First-principles data

compound; space group; functional; result
MgSO4; Cmcm; r2SCAN; "Fröhlich coupling constant α_h 5.2; dimensionless Fröhlich coupling strength for conduction electrons 2.4"
zinc-blende BeSe; No. 216; r2SCAN; "Fröhlich coupling constant α_h 0.51; dimensionless Fröhlich coupling strength for conduction electrons 0.39"
InAlN2; No. 26; r2SCAN; "Fröhlich coupling constant α_h 1.3; dimensionless Fröhlich coupling strength for conduction electrons 0.48"
wurtzite MgTe; P63mc; r2SCAN; "Fröhlich coupling constant α_h 1.3; dimensionless Fröhlich coupling strength for conduction electrons 0.54"
Ag2GaAlO4; P-3m1; r2SCAN; dimensionless Fröhlich coupling strength for conduction electrons 0.85
Ba2GeSe4; P21/m; r2SCAN; "Fröhlich coupling constant α_h 3.0; dimensionless Fröhlich coupling strength for conduction electrons 2.4"
hexagonal CdSe; -; r2SCAN; "Fröhlich coupling constant α_h 1.1; dimensionless Fröhlich coupling strength for conduction electrons 0.39"
MgB4; No. 62; r2SCAN; "Fröhlich coupling constant α_h 0.55; dimensionless Fröhlich coupling strength for conduction electrons 0.73"